compound  symmetry  method  elastic constant C12 [GPa]  elastic constant C44 [GPa]  largest spin moment on one atom [μB]  Poisson's ratio (Hill average)  longitudinal speed of sound in a polycrystal [km/s]  transverse speed of sound in a polycrystal [km/s]
Ru$_{2}$CoSb  Fm$\bar{3}$m  DFT (r2SCAN)  175.3  112.9  1.963  0.313  5.682  2.964